According to DFT (PBEsol), In$_3$Al$_3$S$_7$ [Pm] has a volume of the unit cell of 543.5 Å³ and a number of formula units Z of 2.

According to DFT (r2SCAN), HfInF$_7$ [Cmcm] has a unit-cell volume (Z = 4) of 578.5 Å³ and a volume per atom of 16.07 Å³.

At the CHGNet 0.3.0 (machine-learned potential) level, Al$_3$GaN$_4$ [P3m1] shows a cell volume V of 87.01 Å³, a number of formula units Z of 1 and a volume per atom of 10.88 Å³.

According to DFT (r2SCAN), Na2Si6O13 [Aea2] has a unit-cell volume (84 atoms) of 1192 Å³.

At the DFT (r2SCAN) level, NbInBi$_2$O$_7$ [Imma] shows a volume of the conventional unit cell of 605.4 Å³ and a number of atoms in the cell of 44.

According to DFT (PBEsol), Co3Ge2Se2 [R-3m] has a cell volume V (hexagonal axes) of 299.4 Å³, a number of atoms in the cell of 21 and a volume per atom of 14.26 Å³.

According to hybrid DFT (HSE06), K2TaNbO6 [R3] has a volume of the conventional unit cell (hexagonal axes) of 458.7 Å³ and a number of formula units Z of 3.

According to DFT (r2SCAN), Al$_2$NiZr$_6$ [P-62m] has a unit cell volume (Z = 1) of 182.7 Å³.

At the DFT (PBE) level, AlB2-type VB$_2$ [P6/mmm] shows a volume of the unit cell (3 atoms) of 23.51 Å³ and a volume per atom of 7.838 Å³.

According to hybrid DFT (HSE06), LiNO2 [Imm2] has a unit cell volume (8 atoms) of 82.53 Å³.

At the hybrid DFT (HSE06) level, K2NaGaI4 [P2/m] shows a volume of the conventional unit cell of 324.2 Å³ and a number of atoms in the cell of 8.

According to DFT (PBEsol), RhNaCs$_2$Cl$_6$ [Fm-3m] has a unit cell volume of 1058 Å³ and a number of atoms in the cell of 40.